strontium cobalt oxide (Sr$_{3}$Co$_{2}$O$_{6}$) (space group C2/c, No. 15) by HSE => optical dielectric constant 4.59, index of refraction (n) 2.14, optical birefringence 0.353, normal-incidence reflectance below the band gap 0.132, electronic polarizability α$_{e}$ 18.1 Å³ per formula unit